First-principles data

[PET-MAD-S 1.6 (machine-learned potential)] monoclinic Ba2AlIn3Se4Te4 (space group Pm): unit cell volume = 489.9 Å³, number of formula units Z = 1
[r2SCAN+rVV10] CaSn4Te5 (space group I4/m): unit-cell volume = 639.2 Å³, number of formula units Z = 2
[PET-MAD-S 1.6 (machine-learned potential)] tetragonal K2TaVO6 (space group P4/mmm): unit cell volume = 118.9 Å³, number of atoms in the cell = 10, volume per atom = 11.89 Å³
[DFT-PBEsol] MgNi2Te3 (space group P6322): cell volume (Z = 2) = 241.7 Å³
[DFT-PBE] Ge2SiN4 (space group P21/m): unit cell volume = 169.5 Å³, number of atoms in the cell = 14, volume per atom = 12.11 Å³
[rigid-ion Morse (force field)] CaMnSnO4 (space group Imma): cell volume V = 388.2 Å³, number of formula units Z = 4, volume per atom = 13.86 Å³
[DFT-r2SCAN] MgCdHg4Te6 (space group P3m1): cell volume = 422.2 Å³, number of formula units Z = 1
[DFT-HSE06] monoclinic SrLaF5 (space group C2/c): unit-cell volume = 429.1 Å³, number of atoms in the cell = 28, volume per atom = 15.33 Å³
[PET-OMAD-S (machine-learned potential)] orthorhombic TaW2 (space group Fmmm): volume of the unit cell (Z = 4) = 195.2 Å³, volume per atom = 16.26 Å³
[DFT-PBEsol] orthorhombic CoPtCuAl3 (space group Cmmm): unit cell volume (Z = 8) = 616.6 Å³, volume per atom = 12.85 Å³
[PET-OMAD-S (machine-learned potential)] fluorite CdF2 (space group Fm-3m): unit cell volume = 156.6 Å³, number of atoms in the cell = 12, volume per atom = 13.05 Å³
[DFT-r2SCAN] trigonal Ba8Ta7O24 (space group P3m1): cell volume = 563.2 Å³, number of atoms in the cell = 39, volume per atom = 14.44 Å³
[PBE+D3(BJ)] trigonal titanium disulfide (space group P-3m1): volume of the unit cell = 53.78 Å³, number of atoms in the cell = 3
[r2SCAN+rVV10] orthorhombic KAs (space group P212121): unit-cell volume = 487.8 Å³, number of atoms in the cell = 16
[WC] SrMgZnSi2 (space group I-4m2): unit cell volume = 203.2 Å³, number of atoms in the cell = 10
[DFT-r2SCAN] CdSe (space group P42/mnm): volume of the unit cell = 243.1 Å³, number of atoms in the cell = 8, volume per atom = 30.39 Å³
[DFT-PBE] Hf4C3N (space group R-3m): unit-cell volume (hexagonal axes) = 296.6 Å³, number of atoms in the cell = 24, volume per atom = 12.36 Å³
[r2SCAN+rVV10] rock-salt LaN (space group Fm-3m): unit cell volume = 148.0 Å³, number of formula units Z = 4
[r2SCAN+rVV10] monoclinic LaBiRuO5 (space group C2/m): unit cell volume (Z = 4) = 444.8 Å³
[DFT-r2SCAN] monoclinic Ba5LaO6 (space group C2/m): cell volume V = 489.6 Å³, number of formula units Z = 2
[DFT-PBEsol] orthorhombic W2IrNi (space group Pmmm): unit cell volume (4 atoms) = 55.69 Å³
[DFT-PBE] CuAu-type In0.5Ga0.5P: unit cell volume (4 atoms) = 94.16 Å³, volume per atom = 23.54 Å³
[r2SCAN+U] trigonal BaCoRuO6 (space group P312): cell volume V (Z = 1) = 124.9 Å³
[DFT-PBEsol] tetragonal Ti2Au2AlTl (space group P-4m2): volume of the unit cell (Z = 1) = 117.7 Å³
[DFT-r2SCAN] Ca2CuN2 (space group I4/mmm): unit cell volume = 154.0 Å³, number of atoms in the cell = 10, volume per atom = 15.40 Å³
[optPBE-vdW] orthorhombic SrAuZn3 (space group Fmm2): unit cell volume = 432.9 Å³, number of formula units Z = 4, volume per atom = 21.65 Å³
[BEEF-vdW] orthorhombic nickel monoboride (space group Cmcm): unit cell volume = 65.44 Å³, number of formula units Z = 4, volume per atom = 8.180 Å³
[r2SCAN+rVV10] Ti4Ag9Ga3 (space group P4/mmm): unit cell volume (16 atoms) = 261.3 Å³
[MS2] orthorhombic SrSn2Se4 (space group Fdd2) (remark: it relaxed far from the starting structure): volume of the unit cell (Z = 32) = 6767 Å³, volume per atom = 30.21 Å³
[DFT-r2SCAN] NdCu2Si2 (space group I4/mmm): volume of the unit cell = 163.7 Å³, number of formula units Z = 2
[DFT-r2SCAN] L12 TiAl3 (space group Pm-3m): unit cell volume (Z = 1) = 61.91 Å³
[PET-MAD-S 1.6 (machine-learned potential)] orthorhombic barium magnesium fluoride (space group Cmcm): conventional cell volume (24 atoms) = 339.7 Å³